Simulation summary

Calculations on Ta2Co3Cu (space group R-3m, no. 166) with SG4 yield a unit cell volume (hexagonal axes) of 224.5 Å³, a number of atoms in the cell of 18 and a volume per atom of 12.47 Å³.
With r2SCAN, we obtain for Pb2VO2(SeO3)2Cl (space group P2_1, no. 4) a unit-cell volume of 444.4 Å³ and a number of atoms in the cell of 28.
Calculations on Sr7W5O22 (space group P-1) with HSE06 yield a cell volume V (Z = 2) of 1074 Å³.
Calculations on CsK2CuGe4 (space group Pnma) with r2SCAN yield a cell volume (32 atoms) of 946.9 Å³.
Calculations on Ba2BiTaO6 (space group Pmm2, no. 25) with PBE yield a volume of the unit cell of 182.9 Å³ and a number of atoms in the cell of 10.
With LDA, we obtain for K2BiAsSnS6 (space group P3) a volume of the unit cell of 277.4 Å³ and a number of formula units Z of 1.
Calculations on Y9C4OI8 (space group Pmmn, no. 59) with r²SCAN+rVV10 yield a conventional cell volume (44 atoms) of 1206 Å³.
With r²SCAN+U, we obtain for Rb2Sr2Co2O7 (space group P-31m, no. 162) a conventional cell volume of 215.8 Å³ and a number of formula units Z of 1.
With rev-vdW-DF2, we obtain for tricesium monoxide (space group P6_3/mcm, no. 193) a unit cell volume (Z = 2) of 461.0 Å³.
With PBE+D3, we obtain for Sr4V2O4(Se2O5)(SeO3)4 (space group Fdd2, no. 43) a unit cell volume (264 atoms) of 3963 Å³.
Calculations on orthorhombic platinum monogermanide with r²SCAN+D3(BJ)-ATM yield a unit cell volume (8 atoms) of 130.1 Å³.
Calculations on NaLiC2N2 (space group Pmc21) with PBEsol yield a conventional cell volume of 256.4 Å³ and a number of formula units Z of 2.